scandium zinc oxide (Sc2Zn2O5) (P-3m1, trigonal) | r2SCAN+D3(BJ)-ATM | volume of the conventional unit cell: 101.8 Å³ | number of atoms in the cell: 9
AgBC4N4 (P-43m, cubic) | r2SCAN+rVV10 | volume of the conventional unit cell (Z = 1): 186.9 Å³
calcium hafnium nitride (CaHf3N4) (Pmmm, orthorhombic) | r2SCAN+rVV10 | volume of the conventional unit cell: 95.84 Å³ | number of formula units Z: 1
rock-salt ZrS | LDA | volume of the conventional unit cell (8 atoms): 134.4 Å³ | volume per atom: 16.79 Å³